Computed values

Calculations on ordered In$_{0.5}$Ga$_{0.5}$As (Amm2) with DFT (PBEsol) yield a conventional cell volume of 506.2 Å³ and a number of atoms in the cell of 24.

With OFR2, we obtain for InPdHfMg (F$\bar{4}$3m) a conventional cell volume of 296.9 Å³, a number of atoms in the cell of 16 and a volume per atom of 18.56 Å³.